* V2BaAs2O11 [R-3m, No. 166]: PBEsol unit cell volume (hexagonal axes, 48 atoms) 674.3 Å³, volume per atom 14.05 Å³
* CrLaCl2F4 [I4/mmm, No. 139]: r2SCAN+rVV10 unit cell volume 363.8 Å³, number of atoms in the cell 16
* ZnCdS2 [P3m1, No. 156]: PBEsol cell volume 87.28 Å³, number of formula units Z 1, volume per atom 21.82 Å³
* SrZnNi2F8 [Cmmm]: r2SCAN+U unit-cell volume 313.4 Å³, number of atoms in the cell 24